First-principles data

## AuCuNiO<sub>4</sub> [Imma]
r2SCAN+U results
DOS at E<sub>F</sub>: 0.36 per eV per atom

## Be<sub>4</sub>Hg<sub>3</sub>S<sub>3</sub>Te<sub>4</sub> [R3m]
DFT (PBEsol) results
theoretical band-gap energy: 0.00 eV

## O<sub>2</sub>ScSeY [P2<sub>1</sub>/m], p-type conduction
r2SCAN+SOC results
thermoelectric power at 300 K and a carrier density of 1e+18 cm⁻³: 555 μV K⁻¹
thermoelectric power at 300 K and a carrier density of 1e+19 cm⁻³: 358 μV K⁻¹
thermoelectric power at 300 K and a carrier density of 1e+20 cm⁻³: 175 μV K⁻¹
thermoelectric power at 300 K and a carrier density of 1e+21 cm⁻³: 43 μV K⁻¹

## AgGeS<sub>4</sub>Sc [I-4], with the lattice vectors of AgAlGeS<sub>4</sub>
DD-r2SCANH results
theoretical smallest direct gap: 3.189 eV

## Sb<sub>2</sub>SiSr<sub>5</sub> [Pnma]
r2SCAN+rVV10 results
first-order pressure coefficient of the electronic gap: -63.5 meV/GPa
theoretical hydrostatic deformation potential of the gap (dE_g/dlnV): 1.84 eV
theoretical logarithmic volume derivative of the minimum direct bandgap: 1.84 eV
incompressibility K: 28.9 GPa

## Ga<sub>4</sub>Mg<sub>3</sub>Rh<sub>2</sub> [C2/m]
r2SCAN meta-GGA results
modulus of elasticity in shear: 44.0 GPa
tensile modulus: 115 GPa
Poisson's coefficient ν: 0.31
ρ<sub>calc</sub>: 6.28 g/cm^3
incompressibility K: 99.1 GPa
A<sub>U</sub>: 1.6

## Cr<sub>6</sub>O<sub>11</sub> [P-1]
r2SCANh results
ρ<sub>calc</sub>: 5.01 g/cm^3
E<sub>compound</sub> − E<sub>competing</sub> phases: 20 meV atom⁻¹

## CoNaO<sub>3</sub>Rb [C2/c]
r2SCAN+U shifted to the HSE06 gap results
refractive index at 589 nm for light polarized at 17° to a: 2.26
index of refraction along b at a wavelength of 589 nm: 2.37
refractive index (589 nm, 12° from c): 2.71

## CuInPr [P-62m]
r2SCAN meta-GGA results
In-site V<sub>zz</sub>: 5.98 ×10²¹ V/m²
In-site field-gradient asymmetry parameter: 0.48
size of the In NMR quadrupolar coupling C<sub>Q</sub>: 112 MHz
highest-frequency In NQR line: 18.2 MHz

## Au<sub>2</sub>BaIn [R-3m]
r2SCAN meta-GGA results
ρλ along the worst axis: 44.8 ×10⁻¹⁶ Ω m²

## FeIr<sub>2</sub>Rh [I4/mmm]
r2SCAN meta-GGA results
CIELAB lightness: 88
colour parameter a*: -1
CIE b*: -1
C*<sub>ab</sub>: 2

## MnS<sub>8</sub>Ti [P422]
mTASK results
density of electronic states g(E) within roughly 0.2 eV on either side of the Fermi level: 0.225 states/eV per atom

## F<sub>6</sub>LaPr [P321]
r2SCAN meta-GGA results
ρ<sub>calc</sub>: 6.08 g/cm^3
E<sub>compound</sub> − E<sub>competing</sub> phases: 1 meV atom⁻¹

## Al<sub>4</sub>As<sub>4</sub>CdSe [R3m], at T = 600 K
r2SCAN meta-GGA results
κ-weighted median phonon group velocity for transport along the least conductive direction: 1.8 km/s
median relaxation time τ of the heat carriers in the most thermally resistive direction: 31 ps

## Nb<sub>3</sub>Al<sub>2</sub>C (100) on a hafnium carbide (100) substrate
r2SCAN+rVV10 results
work per unit area to separate the interface into two free surfaces: 3.43 J/m²
shortest nearest-neighbor distance across the interface: 1.44 angstrom
ΔΦ (Nb<sub>3</sub>Al<sub>2</sub>C relative to HfC): -0.0613 eV

## AgLaPdSn<sub>2</sub> [P4/nmm]
r2SCAN meta-GGA results
hyperbolic bandwidth: 0.00 eV
avg. Im ε<sub>inter</sub> for λ from 800 to 2500 nm: 23